| compound | space group | method | magnitude of the largest Fe magnetic moment within atomic spheres [μB] |
|---|---|---|---|
| monoclinic FeO8S2 | C2/m, #12 | HSE06 | 3.59 |